DFT results

the study of adsorption in HSE06+D4 (starting from r2SCAN's structures) gives a (001)-oriented surface of Pd2PBr [P-4m2] (slab: large) an adsorption energy of CO by HSE06+D4 of -0.96 eV.